Simulation summary

r²SCAN predicts that orthorhombic La<sub>3</sub>Ni<sub>2</sub>Rh<sub>2</sub>Ge<sub>4</sub> [Immm, No. 71] has an unscreened free-carrier plasma energy ħω_p of 2.70 eV, a minimum unscreened ħω_p over polarizations of 2.37 eV, a position of the lowest plasmon resonance of 14.33 eV, an absorptance averaged over the solar spectrum in the opaque limit of 49 %, a luminous transmittance T<sub>lum</sub> for a 10 nm thin film of 29 % and a hyperbolic spectral bandwidth Δ(ħω) of 0.00 eV.
r²SCAN predicts that tetragonal RuIr<sub>3</sub> [I4/mmm, No. 139] has an unscreened free-carrier plasma energy ħω_p of 10.05 eV, a minimum unscreened ħω_p over polarizations of 9.90 eV, a negative of the ratio of the real to the imaginary part of the permittivity at 633 nm of 0.59, an absorptance averaged over the solar spectrum in the opaque limit of 21 %, a luminous transmittance T<sub>lum</sub> for a 10 nm thin film of 9 % and a hyperbolic spectral bandwidth Δ(ħω) of 0.00 eV.